Sc₂Te₄V (Cm), calculated at 600 K | r2SCAN+rVV10 | frequency below which heat is carried in 100 nm grains (50%) 50 cm-1 | frequency below which heat is carried in 100 nm grains (90%) 91 cm-1